When PbMnO3 [P2/c] is calculated with r2SCAN+U+rVV10, the saturation magnetisation μ_0M_s is 0.48 T and the spin polarization P at the Fermi energy is 89 %.
We ran r2SCAN+U+rVV10 on Cs3Mn2I8 [R-3m] and found that its saturation magnetisation μ_0M_s is 0.18 T and its spin polarization P at the Fermi energy is 100 %.
When K3CePu3Se8 [R-3m] is calculated with r2SCAN+rVV10, the saturation magnetisation μ_0M_s is 0.37 T and the spin polarization P at the Fermi energy is 100 %.
We ran r2SCAN on monoclinic Mg2ScNpN4 [P2/m, monoclinic] and found that its saturation magnetisation μ_0M_s is 0.24 T.
We ran r2SCAN on hexagonal ScCo3 [P63/mmc, hexagonal] and found that its saturation magnetisation μ_0M_s is 0.93 T and its spin polarization P at the Fermi energy is -61 %.
We ran r2SCAN on trigonal Ba3CaSn2O9 [P-3m1, trigonal] and found that its saturation magnetisation μ_0M_s is 0.10 T and its spin polarization P at the Fermi energy is -100 %.
We ran r2SCAN on hexagonal TiCo6Si6 [P6/mmm, hexagonal] and found that its saturation magnetisation μ_0M_s is 0.071 T and its spin polarization P at the Fermi energy is 1 %.
When rhombohedral CaPuO4 [R-3m, rhombohedral] is calculated with r2SCAN, the saturation magnetisation μ_0M_s is 0.31 T.
We ran r2SCAN on orthorhombic Y3Pd [Pnma, orthorhombic] and found that its saturation magnetisation μ_0M_s is 0.075 T and its spin polarization P at the Fermi energy is 7 %.
We ran r2SCAN on tetragonal Zr5Hg3 [P4/mmm, tetragonal] and found that its saturation magnetisation μ_0M_s is 0.025 T and its spin polarization P at the Fermi energy is 1 %.
When Mg3Ga2Cr12Se24 [I-4m2] is calculated with r2SCAN, the saturation magnetisation μ_0M_s is 0.47 T.
When Sc3Ni8Au [R3m] is calculated with r2SCAN, the saturation magnetisation μ_0M_s is 0.054 T and the spin polarization P at the Fermi energy is -15 %.
When tetragonal Ni12GaSn3 [P4/mmm, tetragonal] is calculated with r2SCAN, the saturation magnetisation μ_0M_s is 0.084 T and the spin polarization P at the Fermi energy is -54 %.
We ran r2SCAN+U on LaCeAl2O6 [P4/mmm] and found that its saturation magnetisation μ_0M_s is 0.11 T.
When tetragonal Ra2FeNpO6 [I4/mmm, tetragonal] is calculated with r2SCAN+U, the saturation magnetisation μ_0M_s is 0.38 T.
We ran r2SCAN on orthorhombic Ce4O4S3 [Pbam, orthorhombic] and found that its saturation magnetisation μ_0M_s is 0.027 T and its spin polarization P at the Fermi energy is 37 %.
We ran r2SCAN+U on murdochite-type Ni6MnO8 [Fm-3m] and found that its saturation magnetisation μ_0M_s is 0.24 T.
We ran r2SCAN+rVV10 on triclinic C28H34CuN4O6 [P-1, triclinic] and found that its saturation magnetisation μ_0M_s is 0.018 T.
When tetragonal Mn3O4 [I41/amd, tetragonal] is calculated with r2SCAN+U, the saturation magnetisation μ_0M_s is 0.00 T and the energetic preference for ferromagnetism over the lowest-lying alternative ordering is -44 meV per magnetic atom. Experiment gives it a saturation magnetisation of 0.274 T (body-centred tetragonal, 0 K).
We ran r2SCAN on CuNi4Se8 [F-43m] and found that its saturation magnetisation μ_0M_s is 0.011 T.
When SrCu3Sn4O12 [Im-3] is calculated with r2SCAN, the saturation magnetisation μ_0M_s is 0.15 T.
We ran r2SCAN+U on monoclinic NiGa2CrO6 [C2/c, monoclinic] and found that its saturation magnetisation μ_0M_s is 0.44 T and its spin polarization P at the Fermi energy is 100 %.
We ran r2SCAN+U on rhombohedral MgFe2PaO6 [R3, rhombohedral] and found that its saturation magnetisation μ_0M_s is 0.10 T.
When cubic Mn3Sn [Pm-3n, cubic] is calculated with r2SCAN, the saturation magnetisation μ_0M_s is 0.66 T and the spin polarization P at the Fermi energy is -46 %.